DFT results

Boltzmann equation in r2SCAN+U predicts that BiNiO4 (I41md, No. 109) (remark: without scattering by spins) has a κ_lat anisotropy ratio (max/min) at room temperature from BTE calculations using r2SCAN with a Hubbard U correction of 1.56, a smallest principal value of the lattice thermal conductivity tensor at room temperature from the Boltzmann transport equation with r²SCAN+U of 6.53 W m⁻¹ K⁻¹ and an average lattice thermal conductivity at room temperature (r2SCAN+U) of 7.74 W m⁻¹ K⁻¹.